Q: What does r2SCAN give for garnet-type Cd₃Sc₂Ge₃O₁₂?
A: The unit-cell volume is 1939 Å³ and the number of formula units Z is 8.

Task: estimate the HSE06 result for B11 TiAu (P4/nmm).
Answer: unit-cell volume (Z = 2) 66.84 Å³

Q: What does PBE give for HfGe (Fm3̄m)?
A: The unit-cell volume is 161.1 Å³, the number of formula units Z is 4 and the volume per atom is 20.13 Å³.

Q: What does PBE+D3(BJ)+U give for HgZnSe₂ (R3m)?
A: The unit-cell volume (hexagonal axes) is 308.2 Å³ and the number of formula units Z is 3.

Task: estimate the PBE result for SnSiO₄ (Cmmm).
Answer: unit-cell volume 123.0 Å³ and number of formula units Z 2

Task: estimate the MACE-MPA-0 (machine-learned potential) result for NaPb₃Ta₂O₉ (P3̄m1).
Answer: unit-cell volume (15 atoms) 217.0 Å³

Task: estimate the r2SCAN result for Ta₆AlC₆O₂ (P4̄m2).
Answer: unit-cell volume (Z = 1) 167.8 Å³

Task: estimate the r2SCAN result for V2TeO7 (P212121).
Answer: unit-cell volume 656.0 Å³ and number of formula units Z 4

Task: estimate the EAM (force field) result for AuAg (R3̄m).
Answer: unit-cell volume (hexagonal axes, 6 atoms) 100.6 Å³ and volume per atom 16.76 Å³

Task: estimate the PBE result for Pt (Fm-3m).
Answer: unit-cell volume 62.50 Å³, number of atoms in the cell 4 and volume per atom 15.63 Å³

Q: What does PET-OMAD-S (machine-learned potential) give for PbSnMgSe₃ (I4mm)?
A: The unit-cell volume is 305.3 Å³, the number of atoms in the cell is 12 and the volume per atom is 25.44 Å³.

Q: What does PBEsol give for Nb₃Mo₂CrC₄N₂ (C2/m) (remark: not the ground state; doubtful)?
A: The unit-cell volume is 248.3 Å³ and the number of formula units Z is 2.